Simulation summary

## KNa₂VSe₄ (space group #121)
r2SCAN results
directionally averaged hole effective mass (harmonic mean): 1.056 m0

## Nb₂₁S₈(110) contact to LiI(100)
r2SCAN+rVV10 with HSE06 band edges results
remark: this method failed a lab check: a barrier's change between two metals on one substrate
n-type SBH: 1.91 eV
p-type SBH: 3.05 eV

## Ca(AsF₆)F (space group #2)
r2SCAN results
C45: -2.7 GPa
C46: 3.5 GPa
C56: -1.5 GPa

## monoclinic ZrO2 (space group P21/c), In on Zr's site
PBE0 results
remark: the host may rearrange around In_Zr(+1)
(+/0) CTL above the VBM: 0.80 eV

## Y₃ONS₂ (space group #12)
r2SCAN results
electric field gradient V_zz at O: -1.41 ×10²¹ V/m²
(V_xx − V_yy)/V_zz at the O site: 0.89
magnitude of C_Q(O): 0.875 MHz
frequency of the uppermost O NQR line: 0.236 MHz
electric field gradient V_zz at N: -1.73 ×10²¹ V/m²
(V_xx − V_yy)/V_zz at the N site: 0.33

## NiRuGaAl (space group #47)
r2SCAN results
volume: 12.6 Å3/atom

## TiMoN (space group #129)
BEEF-vdW results
DOS within ~0.4 eV of E_F: 0.580 states/eV per atom

## WMoSeTe₃ (space group #156)
vdW-DF-cx results
volume: 23.9 Å3/atom